Calculated properties

GdIrGe$_2$ in Immm
functional: r2SCAN meta-GGA
energy above hull: 0.0 meV/atom
cohesive energy: 5.57 eV/atom
states at Fermi level: 0.30 per eV per atom
unenhanced Sommerfeld coefficient: 2.84 mJ/(mol K²)
density: 10.71 g/cm³
formation energy with spin-orbit coupling: -0.844 eV/atom

Ba5Ag2AuO in Cmc21
functional: r2SCAN meta-GGA
energy above hull: 47 meV/atom
cohesive energy: 3.34 eV/atom
states at Fermi level: 0.63 per eV per atom
unenhanced Sommerfeld coefficient: 13.32 mJ/(mol K²)
density: 5.46 g/cm³
formation energy with spin-orbit coupling: -0.870 eV/atom